{"formula": "strontium aluminum molybdenum oxide (Sr2AlMoO6)", "sg": "I4/mmm", "case": "(110) surface plane, terminated by half a plane of Sr2O2 over AlMoO4 and Sr2O2, from the bulk band edges", "xc": "r2SCAN+U", "surface ionization energy [eV]": 2.44}
{"formula": "InSbTe3", "sg": "Pnma", "case": "nanosheet, 3 monolayers", "xc": "HISS", "surface ionization energy [eV]": 5.43}
{"formula": "CsSH (cesium hydrogen sulfide)", "sg": "I4/m", "case": "(110) surface plane, terminated by half a plane of Cs2S2 over H, from the bulk band edges", "xc": "r2SCAN+rVV10", "surface ionization energy [eV]": 4.72}
{"formula": "lead tin sulfide (PbSnS2)", "case": "(10-10)-oriented film, ≈8-Å-thick layer, film plane {211} in the underlying cubic frame", "xc": "PBEsol", "ionization potential [eV]": 4.43}
{"formula": "magnesium zinc sulfide (MgZn4S5)", "sg": "P3m1", "case": "(11-20) surface plane, terminated by MgZn4S5 over MgZn4S5, from the bulk band edges", "xc": "HSE06", "surface ionization energy [eV]": 6.69}
{"formula": "rhombohedral B4C", "sg": "R-3m", "case": "(01-12) surface, ending in B over 2 B, from the bulk band edges", "xc": "HSE06", "surface ionization energy [eV]": 5.91}
{"formula": "(011)-oriented Cr3BO6 surface", "sg": "Pnma", "xc": "r2SCAN", "surface ionization energy [eV]": 4.89}
{"formula": "Li2CdSiS4", "sg": "Pmn21", "case": "(010) surface, ending in Li2S2 over S, from the bulk band edges", "xc": "HSE06", "surface ionization energy [eV]": 6.64}
{"formula": "BaCrO4 (barium chromate(VI))", "sg": "I4_1/amd", "case": "(110) surface plane, slab thickness = 8.3 Å", "xc": "SCAN+rVV10", "surface ionization energy [eV]": 7.08}
{"formula": "strontium iridium phosphide (SrIr2P2)", "sg": "P3_221", "case": "(10-11) surface plane, terminated by P over Ir, from the bulk band edges", "xc": "HSE06", "surface ionization energy [eV]": 4.38}
{"formula": "MnF4", "sg": "I41/a", "case": "(101) surface", "xc": "r2SCAN+U", "surface ionization energy [eV]": 10.05}
{"formula": "(111)-oriented BaSrMnWO6 surface", "sg": "F-43m", "case": "terminated by half a plane of Mn over BaO3, from the bulk band edges", "xc": "r2SCAN+U", "surface ionization energy [eV]": 3.17}
{"formula": "barium lanthanum fluoride (BaLaF5)", "sg": "C2/c", "case": "(010) surface plane", "xc": "r2SCAN", "surface ionization energy [eV]": 7.42}
{"formula": "K3O(NO2)", "sg": "I4cm", "case": "(110) surface plane, terminated by O over K2O2N2, from the bulk band edges", "xc": "HSE06", "surface ionization energy [eV]": 3.36}
{"formula": "(100)-oriented FeNF2 surface", "sg": "C2/m", "case": "terminated by N over N, from the bulk band edges", "xc": "HSE06", "surface ionization energy [eV]": 6.57}
{"formula": "(11-20)-oriented Sr2Au2PAs surface", "sg": "P-6m2", "case": "slab thickness = 6.6 Å", "xc": "TASK", "surface ionization energy [eV]": 3.64}
{"formula": "zinc tantalum oxide (Zn3Ta2O8)", "sg": "C2/c", "case": "(001) surface plane, terminated by half a plane of Zn over 2 O, from the bulk band edges", "xc": "HSE06", "surface ionization energy [eV]": 7.89}
{"formula": "yttrium scandium oxide (YSc3O6)", "sg": "P2_1/m", "case": "(10-1) surface plane, terminated by ScO over O, from the bulk band edges", "xc": "HSE06", "surface ionization energy [eV]": 7.71}
{"formula": "CsRbCd2MnTe4", "sg": "Ima2", "case": "(100) surface", "xc": "r2SCAN+rVV10", "surface ionization energy [eV]": 2.87}
{"formula": "bismuth indium gallium selenide (Bi2In3GaSe9)", "sg": "P2_1/m", "case": "(101) surface plane", "xc": "r2SCAN+rVV10", "surface ionization energy [eV]": 5.12}
{"formula": "TaTe4I", "sg": "P-1", "case": "nanosheet, 2 monolayers", "xc": "r2SCAN+rVV10", "surface ionization energy [eV]": 5.26}
{"formula": "Nb2O5 (niobia)", "sg": "Cmmm", "case": "(110) surface plane", "measured": "Nb2O5 (phase not stated): surface ionisation energy = 7.79 eV", "xc": "r2SCAN", "surface ionization energy [eV]": 6.66}
{"formula": "CaCuO2", "sg": "Cmmm", "case": "(111) surface, ending in O over CaCu, O and CaCu, from the bulk band edges", "xc": "r2SCAN", "surface ionization energy [eV]": 4.69}
{"formula": "GdCu3Fe4O12", "sg": "Im-3", "case": "(100) surface, ending in half a plane of O over half a plane of Fe, half a plane of O and 2 O, from the bulk band edges", "xc": "HSE06", "surface ionization energy [eV]": 6.99}